With Boltzmann equation in PET-MAD, on a structure that the potential relaxed and DFT didn't, we obtain for Mg4W3Mo3O16 (P3m1) (temperature: 300) a directionally averaged lattice contribution to the thermal conductivity at room temperature (MLFF + BTE) of 14.20 W/mK, a lattice thermal conductivity along the most conductive direction at room temperature from the Boltzmann transport equation with a machine-learned potential of 17.83 W/mK, a min. principal κL (300 K, BTE, MLIP) of 6.95 W/mK, a κL anisotropy (max/min) at room temperature from the phonon BTE with an ML potential of 2.56, a directionally averaged lattice thermal conductivity κL of the isotopically pure crystal at room temperature from the phonon BTE with an ML potential of 14.56 W/mK and an avg. phonon linewidth/frequency (300 K, BTE, ML potential) of 0.89 %.

With r2SCAN+rVV10, we obtain for RbInPo2 (I4/mcm) a polonium 6p occupation number per atom of 4.5 and a normalized first moment of the occupied Po 6p projected density of states about the VBM of -1.43 eV.

With N12-SX, we obtain for SrCaAuSb (I-4m2) a cell volume per atom of 28.4 A^3/atom.

With HSE06 + spin-orbit coupling, we obtain for hole-type charge carriers in ZrRhP (Pnma) a (PF/τ)_max (300 K) of 17 ×10¹⁰ W/(m K² s), a (PF/τ)_max (600 K) of 27 ×10¹⁰ W/(m K² s) and a (PF/τ)_max (900 K) of 24 ×10¹⁰ W/(m K² s).

Calculations on In2C3N6 (C2/m) (-1.5% strain applied along the [100] axis) with evGW0@PBEsol yield a calculated minimum vertical band gap of 3.399 eV.

With HSE, we obtain for CsLuMgTe3 (Cmcm) a calculated smallest direct band-gap energy Eg,dir of 2.57 eV and a calculated band gap in the presence of spin-orbit coupling of 2.18 eV.

Calculations on BaRh2Zn3 (P6/mmm) with r2SCAN+rVV10 yield a bulk modulus B0 of 98 GPa.

With r²SCAN, we obtain for the (01-11) surface of A-type Nd2O3 (remark: 4f levels left out) a surface ionization potential of 5.31 eV.

With r²SCAN, we obtain for Hf5Fe4Zn (P4/mmm) a largest spin magnetic moment in an atom-centered sphere of 1.29 μ_B.

Calculations on Rb2CuI2Cl2 (Cmce) with r2SCAN+U+rVV10 yield an energy above the convex hull of 21 meV atom⁻¹, a ρ_calc of 4.04 g/cm^3 and a formation enthalpy with spin-orbit coupling of -1.360 eV/atom.

With r2SCAN + spin-orbit coupling, we obtain for electrons in LuNbO4 (C2/m) a 600 K Seebeck coefficient when doped to 1e+18 carriers per cubic centimeter of -633 uV/K, a 600 K Seebeck coefficient when doped to 1e+19 carriers per cubic centimeter of -435 uV/K, a 600 K Seebeck coefficient when doped to 1e+20 carriers per cubic centimeter of -242 uV/K and a 600 K Seebeck coefficient when doped to 1e+21 carriers per cubic centimeter of -77 uV/K.

With r²SCAN, we obtain for Sc3Rh2Ag (P4/mmm) a reflectance (λ = 450 nm) of 30 %, a reflectance (λ = 550 nm) of 40 %, a reflectance (λ = 633 nm) of 54 % and a reflectance (λ = 650 nm) of 56 %.

Calculations on PbPoO3 (Cc) with HSE06 with spin-orbit coupling yield an Eg (HSE06+SOC) of 2.66 eV, a valence-band-edge spin splitting calculated with HSE06 of 34 meV, a coefficient of the k-linear term in the valence-band-edge spin splitting calculated with HSE06 of 0.44 eV Å, a Rashba contribution to the spin texture at the valence band edge (HSE06) of 48 %, a fraction of the valence-band-edge spin texture along a single axis (HSE06) of 99 % and a HSE06-calculated overall uniaxial share of spin polarisation at the valence band edge of 99 %.

Calculations on ScZrAu4 (P4/mmm) with r²SCAN yield a bulk modulus B0 of 147 GPa.

Calculations on BiFe2InO6 (R3) with HSE yield an electronic dielectric constant of 5.89, a refractive index (RI) of 2.43, a birefringence δ of 0.135, a sub-gap reflectivity R of 0.173 and an electronic polarisability of 17.6 Å³ per formula unit.

With r2SCAN+rVV10, we obtain for Sr8P5 (C2/m) an E_f of -1.12 eV/atom.

Calculations on the (110) surface of Zr4Cr4Si7 (I4/mmm) (terminated by 0.5 Si (out of 3 Si), with a half-occupied layer of Cr, 2.5 Si (out of 3 Si) and 2 Si beneath) with r²SCAN yield a μ_loc (topmost Cr atoms) of 2.87 μ_B.

With r2SCAN+rVV10, we obtain for C3H5N2NaO4S (P21/c) a distance between the nearest sodium and oxygen atoms of 2.31 Å.

Calculations on neutral V(Ba) (next to 5 Ag and 2 Cu) in Ba4Ag3Cu (Pmm2) (32-atom supercell) with r²SCAN yield a density of states within about 0.4 eV of the Fermi energy of 0.709 states/eV per atom.

Calculations on Fm-3m InTe(111) on a Fd-3m MgAl2O4(111) substrate with r2SCAN+rVV10 yield a shortest interfacial contact distance of 2.18 Å and an interface dipole (ID) of 1.99 eV.

Calculations on Mg3AuN (Pm-3m) with r²SCAN yield an elastic stiffness C11 of 158 GPa, an elastic stiffness C12 of 60.6 GPa and an elastic stiffness C44 of 57.4 GPa.

Calculations on V(La) in LaInS3 (Pnma) with r2SCAN with HSE06 band edges (remark: further charges may be stable) yield a (+/-) transition level above the valence band of 0.26 eV, a (+/-) transition level below the conduction band of 1.53 eV, a (-/3-) transition level above the valence band of 1.04 eV and a (-/3-) transition level below the conduction band of 0.76 eV.

Calculations on C4H18Cl6Hg3N2O2S2 (P-1) with r2SCAN+rVV10 yield an electron effective mass m* of 1.30 m_0.

Calculations on SrPt2Zn3 (P6/mmm) with r²SCAN yield a hyperbolic window width of 0.00 eV and a mean imaginary dielectric constant ε₂ due to interband transitions at wavelengths of 800 to 2500 nm of 34.

With r²SCAN, we obtain for TaTiSi2P2 (P4mm) a density of states within about 0.2 eV of the Fermi energy of 0.233 states/eV per atom, a direction-averaged Drude plasma frequency of 3.743 eV, a free-carrier plasma energy in the ab plane of 4.350 eV, a c-axis Drude plasma frequency of 2.047 eV, a direction-averaged ρλ of 21.52 10⁻¹⁶ Ω m² and an in-plane ρλ product of 16.54 10⁻¹⁶ Ω m².

Calculations on SrHg2In2 (I4/mmm) with rev-vdW-DF2 yield a wavenumber of the lowest-lying optical phonon at the Brillouin zone centre (negative if imaginary) of 22.48 cm^-1.

Calculations on RbCoOsP2 (I-4m2) with r²SCAN yield a calculated E_gap of 0.00 eV.

With G0W0+BSE, we obtain for NaBiHf2O6 (Imm2) (+2% strain applied along the [001] axis) a binding energy of the first direct exciton of 0.364 eV, a first bright exciton energy EX of 4.493 eV and a refractive index at 589 nm including excitonic effects of 2.349.

Calculations on LaAgTeS (R-3m) with r2SCAN+rVV10 yield an electron effective mass m* of 0.96 m_0.

Calculations on MnSnSb (Fmmm) with r²SCAN (remark: metallic, and in good metals electrons carry most of the heat) yield a B/G of 2.49, a longitudinal wave speed cL of 3.46 km s⁻¹, a S-wave velocity VS of 1.77 km s⁻¹, a mean sound speed of 1.98 km s⁻¹, a Debye temperature θD of 212 K and a minimum lattice thermal conductivity of 0.50 W/mK.

With r²SCAN, we obtain for Cu2HgSiTeS3 (Cm) a hole effective mass along [010] of 0.44 m_0, a hole effective mass at 11° from the a* axis of 0.89 m_0 and a m* of holes at 11° from the c-axis of 4.7 m_0.

Calculations on Mg4SSe3 (Pm-3m) (-1.5% strain applied along the [001] axis) with DD-r2SCANH yield a calculated minimum vertical band gap of 3.387 eV.